formula; symmetry; functional; result
Sc2Cu3Al; P63/mmc; r2SCAN meta-GGA; "nearest neighbours (Cu–Al) 2.52 Å; nearest neighbours (Cu–Cu) 2.52 Å; nearest neighbours (Sc–Cu) 2.86 Å"
NaFe(PO4)F; Pbcn; r2SCAN+U; "field gradient Vzz (P) -3.81 ×10²¹ V/m²; field gradient's asymmetry (P) 0.31"